Crystal & Space group & Case & Method & Vibrational entropy at 600 K from SCPH with an r2SCAN-corrected machine-learning potential [J/(mol K)] & σ^A (600 K, SCPH, r2SCAN-corrected MLIP, no zero-point motion) \\
\hline
TlAgHgTe2 & Pnma & temperature: 600 & self-consistent phonons (a learned potential corrected by r²SCAN, on DFT's structure as the potential relaxed it when warm) & 372.5 & 0.58 \\